{"compound": "PuCa4H10", "space_group": "R-3m", "method": "r²SCAN", "D(E_F) [per eV per atom]": 0.039}
{"compound": "Sn3S2Te", "space_group": "Immm", "system": "on the lattice of Pb3S2Te", "method": "HSE06", "theoretical bandgap [eV]": 0.00}
{"compound": "CaB4S7", "space_group": "Pmn21", "system": "sulfur self-interstitial", "method": "HSE06", "(2+/+) CTL above the VBM [eV]": 0.62, "(2+/+) CTL below the CBM [eV]": 3.16, "(+/0) CTL above the VBM [eV]": 1.04, "(+/0) CTL below the CBM [eV]": 2.73, "(0/2-) CTL above the VBM [eV]": 3.70, "(0/2-) CTL below the CBM [eV]": 0.07}
{"compound": "F-43m InP (110)/Pnma P2O5 (100)", "method": "r2SCAN+rVV10", "ideal work of separation (W_sep) [J/m²]": 0.187, "shortest nearest-neighbor distance across the interface [Å]": 2.46, "interface dipole Δ [eV]": 0.154}